Ca2PtGaN (space group P4/mmm, #123) / PET-OMat-S (machine-learned potential) / cell volume V (5 atoms) 99.13 Å³
MoB4 (space group Immm) / DFT (PBEsol) / cell volume 83.92 Å³ / number of atoms in the cell 10
PdAsS (space group P2_13, #198) / r2SCAN meta-GGA / unit-cell volume (Z = 4) 215.2 Å³
HfZrV6N8 (space group Fmmm, #69) / r2SCAN meta-GGA / cell volume V 613.1 Å³ / number of formula units Z 4 / volume per atom 9.580 Å³
ZrCoBi (space group F-43m, #216) / DFT (PBE) / volume of the unit cell (12 atoms) 240.5 Å³
NaReO4 (space group I4_1/amd, #141) / MACE-MPA-0 (machine-learned potential) / unit cell volume (24 atoms) 420.8 Å³
Li3AgLu4Te8 (space group P-3m1, #164) / DFT (PBEsol) / volume of the unit cell 423.1 Å³ / number of atoms in the cell 16
In3Lu4Ga (space group P4/mmm) / OFR2 / unit cell volume 184.6 Å³ / number of formula units Z 1
L12 CrPt3 / optB88-vdW / volume of the unit cell (4 atoms) 60.20 Å³
MgAs2 (space group Pna21) / WC / unit cell volume (12 atoms) 325.1 Å³
La3Au2Sb3 (space group P-6m2, #187) / r2SCAN+rVV10 / volume of the unit cell (Z = 1) 232.0 Å³
ZrNb2N (space group P4/nmm, #129) / PET-OMat-S (machine-learned potential) / cell volume (8 atoms) 124.6 Å³
Al3Se2S (space group Cm, #8) / PET-OMat-S+D3(BJ) (machine-learned potential) / cell volume (24 atoms) 565.3 Å³
K2CuUCl8 (space group P2/m, #10) / r2SCAN+U / unit-cell volume (Z = 1) 390.5 Å³
Ni5Ag2 (space group C2/m, #12) / EAM (force field) / unit-cell volume (14 atoms) 184.7 Å³
ScInY2N4 (space group C2/m, #12) / r2SCAN meta-GGA / cell volume V 213.7 Å³ / number of atoms in the cell 16
Hf3CN (space group R3m) / DFT-LDA / unit cell volume (hexagonal axes) 206.3 Å³ / number of atoms in the cell 15
BaMgAsF (space group P4/nmm) / r2SCAN+SOC / cell volume 185.7 Å³ / number of atoms in the cell 8
Co3Ru (space group P-6m2, #187) / r2SCAN meta-GGA / unit cell volume (Z = 1) 46.28 Å³ / volume per atom 11.57 Å³
Mn2Fe2HfZrSi4 (space group C222) / r2SCAN meta-GGA / unit-cell volume (20 atoms) 285.6 Å³ / volume per atom 14.28 Å³
Co2PdNi2 (space group R-3m, #166) / MACE-MPA-0 (machine-learned potential) / unit cell volume (hexagonal axes) 180.0 Å³ / number of atoms in the cell 15
Na5InSe4 (space group P21/m) / vdW-DF-cx / conventional cell volume (Z = 2) 533.4 Å³
tetragonal CaTiO3 perovskite / r2SCAN meta-GGA / volume of the conventional unit cell 223.6 Å³ / number of formula units Z 4
NaGd2O2 (space group I4/mmm, #139) / r2SCAN+rVV10 / volume of the conventional unit cell 252.9 Å³ / number of atoms in the cell 10